With HSE06, we obtain for CuBr(110) grown on InP(110) (remark: not checked against measurements) a valence band offset ΔEv (positive if lower in InP) of 0.06 eV and a conduction band offset ΔEc (positive if lower in InP) of 0.85 eV.
Calculations on a nanosheet of TiS2 (titanium disulphide) (C2/m) (2 monolayers) with LDA yield a cleavage energy of 0.37 J/m^2.
Calculations on holes in ZnS2O7 (zinc pyrosulfate) (P-1) with r2SCAN+SOC (remark: The holes are so heavy that they may hop rather than move in bands, which the calculation assumes) yield a maximum PF/τ at 300 K of 11 ×10¹⁰ W/(m K² s), a maximum PF/τ at 600 K of 9.6 ×10¹⁰ W/(m K² s) and a maximum PF/τ at 900 K of 9.6 ×10¹⁰ W/(m K² s).
With r2SCAN with HSE06 band edges, we obtain for a Bi_Y center in BiO7Y3 (P-1) (on the 2i (0.46, 0.99, 0.25) site) (remark: further charges may be stable) a N_unpaired (q = +2) of 0.00, a N_unpaired (q = +1) of 1 and a N_unpaired (q = 0) of 0.00.
With r2SCAN, we obtain for Co5PtSc6 (Cmmm) a C44 of 64.0 GPa, a C55 of 64.1 GPa and a C66 of 68.4 GPa.
Calculations on Sr2PrSbO6 (P21/c) with r2SCAN yield a m*h,b of 3.9 mₑ, an effective mass of holes at 16° to the ab-plane normal of 4.0 mₑ and a hole band mass in a direction inclined at 16° to [100] of 5.4 mₑ.
Calculations on C2H8N5O3P (P2_1/c) with r2SCAN+rVV10 yield a ΔE(VB1–VB2) of 0.00 eV.
With r2SCAN+rVV10 and r2SCAN, we obtain for InSbTe3 (R3m) a C11 of 67.1 GPa, a C12 of 29.9 GPa, a C13 of 18.5 GPa, a C33 of 31.8 GPa, a C44 of 6.1 GPa and a C14 of 1.8 GPa.